Computed values

Stillinger-Weber (force field) gives wurtzite zinc telluride a conventional cell volume of 113.5 Å³ and a number of formula units Z of 2.

r²SCANh gives Li2PdO2 in Immm a conventional cell volume (10 atoms) of 102.2 Å³.

r2SCAN predicts that PbCu2CdSeS3 in Cm has a conventional cell volume of 365.8 Å³ and a number of formula units Z of 2.

OFR2 gives CaMg2La in Fm-3m a conventional cell volume of 485.8 Å³, a number of formula units Z of 4 and a volume per atom of 30.36 Å³.

r²SCAN+rVV10 gives lead monoselenide in P6_3/mmc a conventional cell volume (Z = 2) of 116.0 Å³ and a volume per atom of 28.99 Å³.

r2SCAN gives TaWIr6 in P-6m2 a conventional cell volume (Z = 1) of 117.0 Å³.

PBEsol predicts that MgAu2SnS4 in I-4 has a conventional cell volume of 366.9 Å³ and a number of atoms in the cell of 16.

HSE06 predicts that RhAgCu4 in P4/mmm has a conventional cell volume of 79.48 Å³ and a number of formula units Z of 1.

r²SCAN+rVV10 gives La2PbSi2 in Cmmm a conventional cell volume (Z = 2) of 258.8 Å³.

r²SCAN+U gives Ba4Ta3VO12 in Im-3m a conventional cell volume (Z = 2) of 547.2 Å³ and a volume per atom of 13.68 Å³.

PET-OMAD-S (machine-learned potential) gives rock-salt scandium monosulphide in Fm-3m a conventional cell volume of 136.2 Å³ and a number of atoms in the cell of 8.

r2SCAN predicts that Y2IrPd3Ge4 in P-4m2 has a conventional cell volume (Z = 1) of 180.3 Å³.